Computed values

We ran PET-OMat-S (machine-learned potential) on Mg₂Cu₃Si (R-3m) and found that its elastic constant C44 is 48.68 GPa, its Poisson's ratio (Hill average) is 0.261, its longitudinal speed of sound in a polycrystal is 5.666 km/s, its transverse speed of sound in a polycrystal is 3.224 km/s and its elastic Debye temperature is 439.1 K.

When Mn₆C (P-31m) is calculated with HSEsol, the elastic constant C44 is 200.9 GPa, the Poisson's ratio (Hill average) is 0.274, the longitudinal speed of sound in a polycrystal is 8.444 km/s, the transverse speed of sound in a polycrystal is 4.713 km/s and the elastic Debye temperature is 741.7 K.